r²SCAN+rVV10 with HSE06 band edges predicts that O on Sb's site in Ga4GeSb2Te in I-42m (in the growth that favours it most) has a formation energy with Fermi level in mid gap of 2.30 eV. r2SCAN meta-GGA gives Mg3NiRu2Sn3 in P-62m, #189 a reflectance (450 nm) of 40 %, a reflectance (550 nm) of 40 %, a reflectance (633 nm) of 47 % and a reflectance (650 nm) of 47 %. r²SCAN+D4 predicts that 3R-WS2 has a barrier to sliding of 1.49 meV/Å² and a barrier to sliding, at the harder gap if there are two of 1.49 meV/Å². r²SCAN+rVV10 with HSE06 band edges predicts that the trigonal magnesium iodide (0001)/cubic cadmium sulfide (111)A interface has a valence offset (film less substrate) of -1.27 eV and a conduction offset (film less substrate) of 0.75 eV. HSE06 hybrid DFT predicts that a (111) slab of CsAuCl4 in C2/c, #15 (Cl termination above Cl, Cl, Cl and Cs, from the bulk band edges) has a surface electron affinity of 5.07 eV. r²SCAN+rVV10 predicts that C7H5ClO2Os in P21/c, #14 has a field gradient Vzz (Cl) of 22.6 ×10²¹ V/m², a field gradient's asymmetry (Cl) of 0.04, a quadrupole coupling size (Cl) of 44.6 MHz and a highest NQR line (Cl) of 22.3 MHz. r²SCAN with HSE06 band edges predicts that substitutional Na on the Ba site in post-aragonite BaCO3 (growth conditions most conducive to defect formation) (remark: further charges may be stable) has a formation energy with Fermi level at valence band top (charge -1) of 2.35 eV. r2SCAN meta-GGA predicts that Ca3ScNi8 in R3m, #160 has a net magnetic moment of 0.11 μB per atom.